First-principles data

| formula | space group | functional | result |
|---|---|---|---|
| SnCdBaO$_4$ | Pmc2$_1$ | DFT-PBEsol | unit cell volume (14 atoms) 212.6 Å³ |
| Al$_2$CuS$_4$ | R3m | vdW-DF-cx | unit cell volume (hexagonal axes) 395.0 Å³; number of atoms in the cell 21 |
| Bi | Im-3m | DFT-PBE | unit cell volume 63.14 Å³; number of atoms in the cell 2 |
| Ta$_2$NiZn$_2$O$_8$ | C2/c | DFT (r2SCAN) | unit cell volume (52 atoms) 574.1 Å³ |